DFT results

Calculations on trigonal MgBa3Si2O8 (P-3m1) with DFT-HSE06 yield a volume of 14.2 Å³/atom.

Calculations on orthorhombic Ir4Lu3Ge4 (Immm) with DFT-r2SCAN yield a magnetic moment per atom of 0.00 μB per atom.

With DFT-PBE, we obtain for B2 BeRh a calculated band gap Eg of 0.00 eV.

Calculations on tetragonal AgMn2LiAs2 (P4222) with a study of an altermagnet's splitting in HSE06 (with r2SCAN's k-mesh correction) (remark: from a coarse k-mesh) yield a HSE06-calculated average altermagnetic (AM) splitting of opposite-spin bands of 0.066 eV.

With DFT-PBE, we obtain for MgNi2Sb (Fm-3m) a magnetic moment per atom of 0.00 μB per atom.

With r2SCAN with spin-orbit coupling, we obtain for monoclinic AgI (silver iodide) (Cm) a r²SCAN-calculated overall uniaxial share of spin polarisation at the conduction band edge of 56 % and a r2SCAN VBM valley splitting of 0.000 meV.

With DFT-r2SCAN, we obtain for LiCa2NiN2 (Pmmm) a formation energy of -0.77 eV/atom.

With DFT-PBE, we obtain for cubic SnZrFe2 (Fm-3m) a volume of 15.2 Å³/atom.

With DFT-r2SCAN, we obtain for monoclinic FeAg2IO6 (P21/c) a volume of 11.5 Å³/atom.

Calculations on chalcopyrite SnMgP2 with r2SCANh yield a volume of 24.9 Å³/atom.

With DFT (LDA), we obtain for orthorhombic BeBr2 (beryllium bromide) (Ibam) (remark: doubtful: it includes the strain energy of another functional's geometry) a formation energy of -1.29 eV/atom. When it is measured, the formation enthalpy is -353.5 kJ/mol (298.15 K).

Calculations on trigonal Zr2HfC3 (P-3m1) with DFT-PBEsol yield a formation energy of -0.96 eV/atom.

With DFT-PBEsol, we obtain for tetragonal SnHfS4 (I-4) a calculated band gap Eg of 1.45 eV.

With DFT-r2SCAN, we obtain for cubic CoVTi2 (F-43m) a largest local moment of 1.42 μ_B, a saturation magnetisation μ_0M_s of 0.69 T, an unsigned degree of spin polarisation at EF of 6 % and an energy of the lowest non-ferromagnetic order relative to the ferromagnetic state of 2.6 meV per magnetic atom.

With DFT-HSE06, we obtain for monoclinic MoCrLi2S4 (P2/m) a calculated band gap Eg of 1.83 eV.

With DFT (LDA), we obtain for La4Mn7CoGe4 (R3m) a volume of 18.1 Å³/atom.